At the r2SCAN level, CuGeF6 (P-1) shows an elastic constant C11 of 76.8 GPa, an elastic constant C12 of 0.0 GPa, an elastic constant C13 of 35.4 GPa, an elastic constant C22 of 56.4 GPa, an elastic constant C23 of 30.9 GPa and an elastic constant C33 of 111 GPa. At the r2SCAN+rVV10 level, RhInSb2 (P6_3/mmc, hexagonal) shows a magnetization M of 0.00 μ_B/atom. According to r2SCAN, CuAlTeS (Cc) has a largest linear electro-optic coefficient of 2.31 pm/V, a largest product of the cubed refractive index and the Pockels coefficient of 47.6 pm/V and a max. EO figure of merit n³r/εr (εr parallel to the field) of 4.88 pm/V. According to rVV10, BiSbTe5 (Cm, monoclinic) (under uniaxial strain of -3% in the [010] direction, other dimensions fixed) has an E_strain of 6.503 meV/atom and a σ (uniaxial, tension positive) of -1.925 GPa. At the r2SCAN+rVV10 level, In2ZrSe3 (P2_1/m, monoclinic) shows a bulk modulus B0 of 24 GPa. According to HSE06, the (100) surface of Ca2Ni2GaC (Immm, orthorhombic) (film 8.0 angstroms in thickness) has a work function φ of 3.47 eV. At the Stillinger-Weber (force field) level, Cd2Hg2S3Se (Amm2) shows a lowest ω_opt(Γ) (< 0 if imaginary) of 62.32 cm⁻¹. According to r2SCAN, calcium metatantalate (CaTa2O6) (P4_2/mnm, tetragonal) has a calculated minimum direct band gap of 3.14 eV and a calculated band gap including spin-orbit coupling of 3.14 eV. Experimentally, CaTa2O6 (phase not stated) has a band gap of 4.0 eV. At the LDA level, Sr2ZnO3 (Immm, orthorhombic) shows a lowest ω_opt(Γ) (< 0 if imaginary) of -50.30 cm⁻¹. At the r2SCAN+rVV10 level, BaAgSb(10-10) on a Ca3PN(100) substrate shows an interface separation energy of 1.29 J m-2, a minimum atom–atom distance between film and substrate of 2.34 Å and an interface dipole Δ of 0.922 eV. According to r2SCAN+rVV10, tetragonal lanthanum vanadate has an electron effective mass for density of states calculations of 1.24 m_0, a hole DOS mass of 8.04 m_0, a minimum interband spacing to the next-higher band over near-edge electron states of 0.65 eV, a lightest principal electron mass of 1.13 m_0, an effective electron mass mn* in the direction of largest mass of 1.37 m_0 and an energy of the lowest opposite-spin conduction state above the conduction band minimum of 0.00 eV. According to mBEEF, Pd4CuIn5 (P3m1, trigonal) (-1% (0001) biaxial strain) has a density of electronic states g(E) within roughly 0.2 eV on either side of the Fermi level of 0.414 states/eV per atom. At the r2SCAN+U level, trirutile-type nickel antimonate shows a bulk modulus B0 of 202 GPa. According to HSE06, full-Heusler LuPd2Sn (+1.5% shear, axes [001] and [110]) (remark: without LO-TO splitting) has a highest-frequency Γ mode without LO–TO splitting of 140 cm⁻¹. At the r2SCAN with HSE06 band edges level, Rh vacancy in Sr4RhTaO8 (Cmmm) (remark: further charges may be stable) shows a no-phonon line energy for electron trapping by the defect in charge state -2 of 2.42 eV, a reorganization energy for electron capture by the q = -2 defect of 0.67 eV, an average phonon energy for electron capture in charge state -2 of 73 meV, a lower bound on the Huang–Rhys factor S for electron capture in charge state -2 of 9.1, a classical activation energy for non-radiative electron capture by a centre of charge -2 of 1.16 eV and an emission peak energy for radiative electron capture in charge state -2 of 1.76 eV. At the r2SCAN level, RaHg5 (P6/mmm, hexagonal) shows an average Ra Bader charge of 1.39 e and an average Hg Bader charge of -0.28 e.